Computed values

formula; symmetry; theory; result
Rh2Zn13; #2; r²SCAN; volume 14.1 Å³/atom
LaY3Al8; #160; r²SCAN; "field gradient Vzz (La) -0.85 ×10²¹ V/m²; field gradient's asymmetry (La) 0.00; quadrupole coupling size (La) 4.21 MHz; highest NQR line (La) 0.903 MHz"